## Ga3AlO6 [P-1], O vacancy, site 2i at 0.23 0.33 0.39
HSE06 results
remark: further charges may be stable
charge-state transition level (0/2+) referenced to the VBM: 2.87 eV
charge-state transition level (0/2+) under the CBM: 1.76 eV